Simulation summary

Q: What does DFT-r2SCAN give for Ga4Pt3ScLa2 (space group P-4m2, No. 115)?
A: The unsigned quadrupole coupling constant (QCC) of Sc is 4.70 MHz and the maximum scandium nuclear quadrupole resonance (NQR) frequency is 1.01 MHz.